Computed values

CsYCdCl6 (P312) was studied in r2SCAN+rVV10, where its field gradient Vzz (Cd) equals -0.36 ×10²¹ V/m², its field gradient's asymmetry (Cd) equals 0.00, its field gradient Vzz (Cl) equals -5.07 ×10²¹ V/m², its field gradient's asymmetry (Cl) equals 0.79, its quadrupole coupling size (Cl) equals 10.0 MHz and its highest NQR line (Cl) equals 5.50 MHz.

Within r2SCAN+U, Cu5Mn2O2(PO4)4 (C2) is found to have a field gradient Vzz (Mn) of -4.08 ×10²¹ V/m², a field gradient's asymmetry (Mn) of 0.51, a quadrupole coupling size (Mn) of 32.5 MHz and a highest NQR line (Mn) of 9.32 MHz.

Within r2SCAN meta-GGA, K3AcU2O9 (P-3m1) is found to have a field gradient Vzz (Ac) of -17.6 ×10²¹ V/m², a field gradient's asymmetry (Ac) of 0.00, a field gradient Vzz (U) of 12.6 ×10²¹ V/m² and a field gradient's asymmetry (U) of 0.00.

Sr2LaRh4Sb3 (P-4m2) was studied in r2SCAN meta-GGA, where its field gradient Vzz (Sr) equals 2.63 ×10²¹ V/m², its field gradient's asymmetry (Sr) equals 0.52, its quadrupole coupling size (Sr) equals 19.4 MHz, its highest NQR line (Sr) equals 3.16 MHz, its field gradient Vzz (La) equals 24.4 ×10²¹ V/m² and its field gradient's asymmetry (La) equals 0.00.